[r2SCAN+rVV10] cadmium tellurate (No. 109): unit cell volume = 305.0 Å³, number of atoms in the cell = 24
[DFT-PBEsol] In3Al3N2Sb4 (No. 156): unit cell volume = 296.3 Å³, number of formula units Z = 1